First-principles data

dicobalt silicide (Co2Si) (space group Fm-3m), -2% biaxial strain in the (001) plane | r²SCAN+SOC | N(E) within ~0.2 eV of EF: 1.188 states/eV per atom | maximum local spin moment: 0.486 μ_B | largest absolute orbital contribution to an atom's magnetic moment: 0.029 μ_B
Sr2AuCu (010) (space group P2_1/m), 8.9 Å film | HSEsol+SOC | N(E) within ~0.2 eV of EF: 0.389 states/eV per atom
La3Ta2N6 (space group I4/mmm) | r2SCAN meta-GGA | critical temperature Tc (Coulomb pseudopotential μ* = 0.10): 0.74 K | critical temperature Tc (Coulomb pseudopotential μ* = 0.16): 0.00 K
TmPdAs (space group Pnma), holes | r²SCAN+SOC (remark: The undoped crystal's own electrons and holes change the coefficient by 10 μV/K or more up to 10¹⁹ per cm³ at 300 K, up to 10²⁰ at 600 K and up to 10²⁰ at 900 K, and the second set's often at heavier doping and lower temperature too. Those values, of which some even have their sign reversed, hang on the gap, and on giving electrons and holes the same relaxation time. r2SCAN usually makes a gap too narrow. In the DFT code and without spin-orbit coupling, HSE06 gives these bands no gap) | S at carrier concentration 1e+18 cm⁻³ and T = 600 K: -7 μV K⁻¹ | S at carrier concentration 1e+19 cm⁻³ and T = 600 K: 12 μV K⁻¹ | S at carrier concentration 1e+20 cm⁻³ and T = 600 K: 73 μV K⁻¹
Bi3In5S12 (20-1) (space group C2/m), top layer a half layer of In, then 2 S, from the bulk band edges | r2SCAN meta-GGA | E_vac − E_VBM: 6.80 eV
FeCo3 (space group P4/mmm) | r2SCAN meta-GGA | mean linear expansion coefficient α at 100 K: 4.0 ppm/K | mean linear expansion coefficient α at 200 K: 7.2 ppm/K | mean linear expansion coefficient α at 300 K: 8.2 ppm/K | mean linear expansion coefficient α at 400 K: 8.6 ppm/K | mean linear expansion coefficient α at 500 K: 8.8 ppm/K | mean linear expansion coefficient α at 700 K: 9.0 ppm/K
Cd3PbSTe3 (space group P3m1) | HISS+SOC | cell volume per atom: 34.6 Å3/atom
Ti5Te4 (100)/barium zinc fluoride (010) stack | r²SCAN+rVV10 | smallest cross-interface atomic separation: 1.91 Å | interfacial dipole: 0.41 eV
ZrTi4Co (space group C2/m) | r2SCAN meta-GGA | cell volume per atom: 16.9 Å3/atom
C2H7N7O3 (space group Fdd2) | r²SCAN+rVV10 shifted to the HSE06 gap | refractive index along the a axis at 589 nm: 1.57 | RI at 589 nm (along b): 1.73 | nc(589 nm): 1.60
Mg2ScSbO6 (space group R3), neutral antimony-site vacancy, Sb-rich | r²SCAN+rVV10 | E_f: 12.22 eV
BIBO (bismuth triborate) | PBE+D3 (remark: of the electrons alone, at long wavelengths) | index of refraction (n): 1.88 | birefringence magnitude: 0.197; vs lab value: refractive index = 1.784 (single crystal, at 1064 nm, middle principal value, 298 K)
Zn(H2PO4)2·2H2O (space group P21/c) | r²SCAN+rVV10 | vibrational contribution to the free energy at 50 K: 172 meV/atom | vibrational contribution to the free energy at 100 K: 171 meV/atom | vibrational contribution to the free energy at 200 K: 165 meV/atom | vibrational contribution to the free energy at 298 K: 154 meV/atom | vibrational contribution to the free energy at 600 K: 98 meV/atom | vibrational contribution to the free energy at 1000 K: -19 meV/atom
fcc argon, at 2 GPa | r²SCAN+D3(BJ) (remark: doubtful) | cell volume per atom: 28.8 Å3/atom
Cu4TiTe4 (space group I-42m) | HSE06+SOC | Seebeck coefficient Sa of the undoped material at 900 K: 218 μV K⁻¹ | Seebeck tensor component Scc at 900 K without doping: -201 μV K⁻¹
monoclinic lanthanum vanadate, substitutional chromium impurity at the vanadium site | r²SCAN with HSE06 band edges | ZPL for capture of a valence-band hole (initial charge state 0): 2.85 eV | structural relaxation energy after a defect of charge 0 captures a hole: 1.06 eV | avg. phonon energy (h⁺ capture at q = 0): 77 meV | lower bound on the Huang–Rhys factor S for hole capture in charge state 0: 13.7 | emission peak energy for radiative hole capture in charge state 0: 1.79 eV
ScInC (space group R-3m) | r2SCAN meta-GGA | formation energy from the elements: 0.01 eV per atom
Sr2ZnBiSb (space group Cmc2_1) | r²SCAN+rVV10 and r²SCAN | maximum e33 over all directions: 1.08 C/m2 | max. longitudinal piezo coefficient d: 58.2 pC/N | max. piezo charge constant d (shear mode): 68.3 pC/N | hydrostatic d coefficient magnitude: 19.7 pC/N | maximum longitudinal piezoelectric voltage coefficient: 236 mV m/N | maximum piezoelectric coupling k² for the thickness mode: 16.7 %
lanthanum oxychloride (001)/palladium (100) stack | r²SCAN+rVV10 (remark: this method missed its lab check) | clamped-ion relative permittivity of the film in the thickness direction: 3.95
CsAgBrCl (space group P4/nmm) | HSE06 hybrid DFT | calculated electronic band gap: 3.16 eV
Cs2TlPu3O12 (space group C2/m) | r²SCAN shifted to the HSE06 gap | calculated absorption threshold measured from the band-gap energy: 0.07 eV | optical absorption edge at 10 μm⁻¹ (direct transitions only): 2.39 eV | direct contribution to the absorption coefficient at 589 nm: 0.00 per μm | ideal PCE at 0.5 μm absorber thickness (direct transitions only): 17.9 %
trigonal lanthanum oxide (0001) deposited on platinum(II) sulfide (101) | r²SCAN+rVV10 with HSE06 band edges | valence band offset Ev(La2O3) − Ev(PtS): -1.67 eV | conduction band offset Ec(La2O3) − Ec(PtS): 2.04 eV
C49 HfSi2 (space group Cmcm), (001) surface | r2SCAN meta-GGA | workfunction: 4.37 eV; vs lab value: HfSi2 (Cmcm): work function = 4.51 eV (298 K)
Ag2PdSn (space group F-43m), 119Sn Mössbauer parameters | r2SCAN meta-GGA | δ(Sn) relative to CaSnO3 or SnO2: 1.76 mm/s | ΔEQ(Sn): 0.00 mm/s